DFT results

AuGaTe2 (space group I-42d) (+3.6% uniaxial strain along [110], other dimensions held) was studied in r2SCAN meta-GGA (remark: without LO-TO splitting), where its highest Γ-point phonon frequency equals 188 cm⁻¹.

Within r2SCAN meta-GGA, SrCa3Ge2 (space group Pmc21) is found to have a stiffness coefficient c44 of 21.9 GPa, a stiffness coefficient c55 of 31.6 GPa and a stiffness coefficient c66 of 22.8 GPa.

BaSr3CaO5 (space group Cm, No. 8) was studied in r2SCAN meta-GGA, where its enthalpy of formation equals -2.94 eV atom⁻¹.

Li7O2Cl3 (space group I4/mmm, No. 139) was studied in r2SCAN meta-GGA, where its energy above hull (E_hull) equals 19 meV atom⁻¹, its cohesive energy per atom equals 3.73 eV atom⁻¹ and its mass density equals 2.08 g/cc.

ZrMoN (space group P4/nmm, No. 129) (external pressure of 4 GPa) was studied in DFT (PBEsol), where its lowest optical phonon frequency at Γ (imaginary shown as negative) equals 137.4 cm⁻¹.

HgZn5S5Se (space group P3m1, No. 156) (uniaxial [0001] strain of -2.4%, laterally clamped) was studied in M11, where its theoretical band gap equals 6.81 eV.

Within HSE06 hybrid DFT, Na3NiPd2O6 (space group C2/m, No. 12) is found to have a theoretical band gap of 0.70 eV.

Within r2SCAN+rVV10, an I atom occupying a Te lattice site (I(Te)) (site 1 of 3) in Zn7S4Te3 (space group R3m, No. 160) (sublattice concentration 1/9) (remark: doubtful: it includes the strain energy of another functional's geometry) is found to have a substitution energy E_sub of 1.18 eV.

HfWSi (space group Pnma, No. 62) was studied in r2SCAN meta-GGA, where its DOS at the Fermi level (SOC included) equals 0.33 per eV per atom and its cohesive energy Ec including the spin-orbit interaction equals 6.75 eV atom⁻¹.

RuAu2O5 (space group I4mm, No. 107) was studied in rev-vdW-DF2, where its density of electronic states g(E) within roughly 0.4 eV on either side of the Fermi level equals 0.304 states/eV per atom.

Within r2SCAN meta-GGA, Ba6O3NF2 (space group C2/m, No. 12) is found to have a mean atoms-in-molecules (AIM) charge on Ba of 1.36 e, a mean atoms-in-molecules (AIM) charge on O of -1.49 e, a mean atoms-in-molecules (AIM) charge on N of -1.89 e and a mean atoms-in-molecules (AIM) charge on F of -0.89 e.

YScNi10 (space group Pmmm) was studied in r2SCAN meta-GGA, where its Drude plasma energy ħΩ_p equals 4.19 eV, its √⟨v_F²⟩ equals 3.46 ×10⁵ m/s, its interconnect figure of merit ρλ equals 11.2 ×10⁻¹⁶ Ω m², its lowest Drude plasma frequency equals 3.95 eV, its highest plasma frequency ωp in any direction equals 4.58 eV and its product of resistivity and electron mean free path along the most favourable axis equals 8.99 ×10⁻¹⁶ Ω m².

Electrons in AgBi2CuO2Se2 (space group P-4m2) was studied in r2SCAN with spin–orbit coupling (remark: The undoped crystal's own electrons and holes change the coefficient by 10 μV/K or more up to 10¹⁸ per cm³ at 600 K and up to 10¹⁹ at 900 K, and the second set's often at heavier doping and lower temperature too. Those values hang on the gap, and on giving electrons and holes the same relaxation time. r2SCAN usually makes a gap too narrow. HSE06 gives these bands a gap of 0.83 eV), where its (S²σ/τ)_max at T = 300 K equals 3.3 ×10¹⁰ W/(m K² s), its (S²σ/τ)_max at T = 600 K equals 12 ×10¹⁰ W/(m K² s) and its (S²σ/τ)_max at T = 900 K equals 30 ×10¹⁰ W/(m K² s).

Li4NCl (space group R-3m, No. 166) was studied in r2SCAN meta-GGA, where its highest polar longitudinal optical phonon frequency equals 709 cm⁻¹.

Y2Ni4GeP3 (space group P-4m2) was studied in r2SCAN meta-GGA (remark: metallic, and in good metals electrons carry most of the heat), where its Pugh ratio (K/G) equals 2.52, its longitudinal sound velocity vL equals 5.88 km s⁻¹, its shear sound velocity equals 2.99 km s⁻¹, its mean sound speed equals 3.35 km s⁻¹, its characteristic Debye temperature Θ equals 410 K and its minimal lattice thermal conductivity (k_min) equals 1.1 W/m-K.

CdPSe3 on SnS2 was studied in r2SCAN+rVV10 with HSE06 band edges (remark: this method failed a lab check: barrier for holes), where its hole barrier from SnS2 into CdPSe3 equals -1.14 eV.